Ru2TeSe3 in Pm
functional: r²SCAN+rVV10
energy above the hull (EAH): 142 meV per atom
cohesive energy per atom: 4.37 eV atom⁻¹
electronic density of states at the Fermi level N(E_F): 0.15 per eV per atom
unrenormalized Sommerfeld coefficient γ_0: 2.16 mJ/(mol K²)
crystallographic density D_x: 7.46 g/cm^3
spin-orbit-corrected formation energy per atom: -0.372 eV atom⁻¹

trigonal Ta10Ga6N in No. 162
functional: r2SCAN
energy above the hull (EAH): 0.0 meV per atom
cohesive energy per atom: 6.45 eV atom⁻¹
electronic density of states at the Fermi level N(E_F): 0.31 per eV per atom
unrenormalized Sommerfeld coefficient γ_0: 12.6 mJ/(mol K²)
crystallographic density D_x: 13.93 g/cm^3
spin-orbit-corrected formation energy per atom: -0.498 eV atom⁻¹

tetragonal ordered PtSe0.25S0.75 in No. 121
functional: r2SCAN
average linear thermal expansion coefficient at 300 K: 3.973 ppm/°C
overall Grueneisen parameter (T = 300 K): 0.807
heat capacity C_p at 300 K: 44.34 J/(mol K)
entropy S at T = 298.15 K: 59.56 J/(mol K)

Rh2AuSi in P4/mmm
functional: r2SCAN
energy above the hull (EAH): 54 meV per atom
cohesive energy per atom: 5.25 eV atom⁻¹
electronic density of states at the Fermi level N(E_F): 0.50 per eV per atom
unrenormalized Sommerfeld coefficient γ_0: 4.72 mJ/(mol K²)
crystallographic density D_x: 12.63 g/cm^3
spin-orbit-corrected formation energy per atom: -0.508 eV atom⁻¹